Calculated properties

At the HSE06 hybrid DFT level, antifluorite Mg2Ge shows a Nv*K* (electrons, HSE06) of 3.2, an effective mass m* of electrons along the axis of smallest mass from the HSE06 hybrid functional of 0.26 m₀, a maximum eigenvalue of the electron effective mass tensor at the HSE06 level of 0.26 m₀, a minimum vertical separation between the two lowest conduction bands near the CBM (HSE06) of 0.49 eV, an assured Fermi surface complexity factor for electrons from HSE06 of 3.2 and an assured DOS mass md* for electrons from HSE06 of 0.56 m₀.